DFT results

| Compound | Space group | Theory | Mean spins with what they induce (Ni) [μB] |
|---|---|---|---|
| Ca2NiWO6 | P21/c | r²SCAN+U | 2 |